First-principles data

ScInW2O8 (P-3m1) | PET-MAD-S 1.6 (machine-learned potential) | unit cell volume (12 atoms): 215.7 Å³
Sr2UPuN4 (P2/m) | DFT-r2SCAN | unit cell volume: 132.9 Å³ | number of atoms in the cell: 8 | volume per atom: 16.61 Å³
AgHf₂ (I4/mmm, #139) | DFT-r2SCAN | unit cell volume: 122.7 Å³ | number of atoms in the cell: 6 | volume per atom: 20.45 Å³
Al₃CoTa₄ (Cm, #8) | PET-OMat-S (machine-learned potential) | unit cell volume (Z = 2): 260.5 Å³
beta-lead tellurite | DFT-r2SCAN | unit cell volume: 345.2 Å³ | number of formula units Z: 4
SnIn₃Au₈ (R3m, #160) | DFT-HSE06 | unit cell volume (hexagonal axes): 737.8 Å³ | number of atoms in the cell: 36
Mg₂STe (R3m, #160) | PET-OMAD-S (machine-learned potential) | unit cell volume (hexagonal axes): 330.3 Å³ | number of formula units Z: 3
CdZn₃Mg₄Te₈ (C2, #5) | DFT-HSE06 | unit cell volume: 1024 Å³ | number of atoms in the cell: 32 | volume per atom: 32.01 Å³